AlP(100) on BaNb₂O₆(021)
functional: r2SCAN+rVV10 with HSE06 band edges
ΔEv (AlP relative to BaNb₂O₆): 3.08 eV
ΔEc (AlP relative to BaNb₂O₆): 1.01 eV

P-4m2 Ga2AsP(100) [zincblende (110)] on F-43m ZnSe(110)
functional: HSE06
remark: not checked against measurements
ΔEv (Ga₂AsP relative to ZnSe): 0.77 eV
ΔEc (Ga₂AsP relative to ZnSe): 0.19 eV

cubic ZnS(110) on Cr₂O₃(011̄2)
functional: r2SCAN+rVV10 with HSE06 band edges
ΔEv (ZnS relative to Cr₂O₃): 0.471 eV
ΔEc (ZnS relative to Cr₂O₃): -0.670 eV

Ba₂ZnN₂(110) on SiC(110) (F4̄3m)
functional: r2SCAN+rVV10 with HSE06 band edges
ΔEv (Ba₂ZnN₂ relative to SiC): 0.59 eV
ΔEc (Ba₂ZnN₂ relative to SiC): -0.45 eV

Ar(111) on SrF₂(111)
functional: r2SCAN+rVV10 with HSE06 band edges
ΔEv (Ar relative to SrF₂): -1.57 eV
ΔEc (Ar relative to SrF₂): -0.230 eV

Si(100) on CdCN₂(011̄2)
functional: r2SCAN+rVV10 with HSE06 band edges
ΔEv (Si relative to CdCN₂): 1.89 eV
ΔEc (Si relative to CdCN₂): -0.60 eV

I4/mmm Sr4As2O(110) on R-3m KHoS2(0001)
functional: r2SCAN+rVV10 with HSE06 band edges
remark: 4f levels left out
ΔEv (Sr₄As₂O relative to KHoS₂): 1.41 eV
ΔEc (Sr₄As₂O relative to KHoS₂): -0.02 eV

Ba₂In₂O₅(100) on KMnF₃(100)
functional: r2SCAN+rVV10 with HSE06 band edges
ΔEv (Ba₂In₂O₅ relative to KMnF₃): 1.12 eV
ΔEc (Ba₂In₂O₅ relative to KMnF₃): -1.78 eV

RbTmS₂(0001) on c-BN(110)
functional: r2SCAN+rVV10 with HSE06 band edges
remark: 4f levels left out
ΔEv (RbTmS₂ relative to BN): 3.75 eV
ΔEc (RbTmS₂ relative to BN): 1.14 eV

Fd-3m La2Zr2O7(110) on C2/m SrBi2O4(100)
functional: r2SCAN+rVV10 with HSE06 band edges
ΔEv (La₂Zr₂O₇ relative to SrBi₂O₄): -0.596 eV
ΔEc (La₂Zr₂O₇ relative to SrBi₂O₄): 1.42 eV

La₂O₂S(0001) on RbHoSe₂(0001), fit 2
functional: r2SCAN+rVV10 with HSE06 band edges
remark: 4f levels left out
ΔEv (La₂O₂S relative to RbHoSe₂): -2.76 eV
ΔEc (La₂O₂S relative to RbHoSe₂): -1.24 eV

F-43m BAs(110) on R-3m CsICl2(10-11)
functional: r2SCAN+rVV10 with HSE06 band edges
ΔEv (BAs relative to CsICl₂): 2.00 eV
ΔEc (BAs relative to CsICl₂): 0.55 eV

I41/a CaWO4(001) on Cmc21 K2S3(010)
functional: r2SCAN+rVV10 with HSE06 band edges
ΔEv (CaWO₄ relative to K₂S₃): -2.88 eV
ΔEc (CaWO₄ relative to K₂S₃): 0.332 eV

Cu₂ZnSiTe₄(001) on AlSb(100), fit 2
functional: r2SCAN+rVV10 with HSE06 band edges
ΔEv (Cu₂ZnSiTe₄ relative to AlSb): -0.632 eV
ΔEc (Cu₂ZnSiTe₄ relative to AlSb): -1.31 eV

MnTiO₃(0001) on Rb₂Te(111)
functional: r2SCAN+rVV10 with HSE06 band edges
ΔEv (MnTiO₃ relative to Rb₂Te): -0.86 eV
ΔEc (MnTiO₃ relative to Rb₂Te): -0.03 eV

MgAl₂O₄(111) on NiPS₃(001)
functional: r2SCAN+rVV10 with HSE06 band edges
ΔEv (MgAl₂O₄ relative to NiPS₃): 0.453 eV
ΔEc (MgAl₂O₄ relative to NiPS₃): 4.73 eV